B2 nickel monosilicide (Pm-3m) by DFT-PBE → cell volume (Z = 1) 22.79 Å³
TaNbN2 (C2/m) by MACE-MPA-0 (machine-learned potential) → cell volume (16 atoms) 181.8 Å³, volume per atom 11.36 Å³
PdAu3Al (C2/m) by DFT-r2SCAN → cell volume 328.0 Å³, number of formula units Z 4, volume per atom 16.40 Å³
Al3TiO6 (P2/c) by DFT-r2SCAN → cell volume 358.8 Å³, number of formula units Z 4
Ti2Co2Cu2InAl (P-4m2) by SevenNet-l3i5 (machine-learned potential) → cell volume 109.7 Å³, number of formula units Z 1
BaZnAsH (P3m1) by DFT-PBE → cell volume (Z = 1) 83.76 Å³, volume per atom 20.94 Å³
silver selenide (Ag2Se) (Cmcm) by DFT-PBEsol → cell volume 259.7 Å³, number of atoms in the cell 12
SrPt5 (P6/mmm) by rSCAN → cell volume (6 atoms) 112.4 Å³
Ag4TiS4 (I-42m) by PET-OMAD-S+D3(BJ) (machine-learned potential) → cell volume 361.2 Å³, number of atoms in the cell 18, volume per atom 20.06 Å³
Sc2RhN (P4mm) by DFT-PBEsol → cell volume (Z = 4) 220.6 Å³
Ba2Sr2TiGeS8 (Pm) by DFT-PBEsol → cell volume (14 atoms) 363.3 Å³
CaMgS2 (Cmcm) by revTPSS → cell volume 357.9 Å³, number of formula units Z 4
Na2Li3InO4 (C2) by DFT-r2SCAN → cell volume (Z = 2) 246.0 Å³
Y3RhPtIn3Ge (P-6) by DFT-r2SCAN → cell volume (Z = 1) 196.2 Å³, volume per atom 21.80 Å³
NbRu3 (P63/mmc) by r²SCAN+rVV10 → cell volume (Z = 2) 115.3 Å³
V2MoO6F4 (P21) by r²SCAN+rVV10 → cell volume (Z = 2) 325.0 Å³
NbWAl6 (P4/mmm) by PET-OMAD-S (machine-learned potential) → cell volume 121.7 Å³, number of formula units Z 1
InHf2(PO4)3 (R-3c) by DFT-r2SCAN → cell volume (hexagonal axes) 1585 Å³, number of formula units Z 6
Ca2AlTaO6 (P4/mmm) by DFT-PBEsol → cell volume 115.6 Å³, number of formula units Z 1
AlCrF6 (R-3) by r²SCAN+U → cell volume (hexagonal axes, 24 atoms) 268.3 Å³
Sc4Bi3Te (Cmmm) by DFT-PBEsol → cell volume (Z = 2) 412.1 Å³
Mg6Zr21C26 (Fm-3m) by DFT-r2SCAN → cell volume (212 atoms) 2809 Å³
ZrPd2In2 (Pmmn) by DFT-r2SCAN → cell volume (Z = 2) 202.4 Å³
Au5Ag4Bi (P3m1) by DFT-r2SCAN → cell volume 210.7 Å³, number of formula units Z 1, volume per atom 21.07 Å³